IrGa2 [Cmcm]; DFT (r2SCAN); crystal density 12.00 g/cm3; decomposition energy (negative if stable) -2 meV per atom; cohesive energy of the solid 4.77 eV atom⁻¹; density of states at the Fermi energy 0.17 per eV per atom
KClF2 [I4/mcm]; r2SCAN+rVV10; crystal density 2.54 g/cm3; decomposition energy (negative if stable) 54 meV per atom; cohesive energy of the solid 2.80 eV atom⁻¹